Computed values

Within SevenNet-0 (machine-learned potential), tetragonal Cd2Na2F4BrCl (I4mm, no. 107) (remark: without LO-TO splitting) is found to have a highest optical phonon frequency at Γ of 394 cm^-1.